- K2PbI4 (Cmmm, orthorhombic): HSEsol volume of the conventional unit cell (14 atoms) 672.8 Å³
- Ag5SbO4Se (P4/nmm, tetragonal): r2SCAN meta-GGA volume of the conventional unit cell (22 atoms) 380.9 Å³, volume per atom 17.31 Å³
- MnTc(BO3)2 (R-3, rhombohedral): r²SCAN+U cell volume V (hexagonal axes, Z = 3) 292.8 Å³
- BeSe (P4/nmm): PET-OMAD-S+D3(BJ) (machine-learned potential) unit-cell volume 67.53 Å³, number of formula units Z 2, volume per atom 16.88 Å³
- TaNbO5 (P1, triclinic): r2SCAN meta-GGA unit-cell volume 269.7 Å³, number of atoms in the cell 21
- CsYCdCl6 (P312, trigonal): optB86b-vdW conventional cell volume 302.5 Å³, number of atoms in the cell 9, volume per atom 33.61 Å³
- Sr3Ni2O6 (I4/mmm, tetragonal): r2SCAN meta-GGA unit cell volume (Z = 2) 287.1 Å³, volume per atom 13.05 Å³
- GeI2 (Fd-3m, cubic): r2SCAN meta-GGA volume of the unit cell (Z = 16) 1792 Å³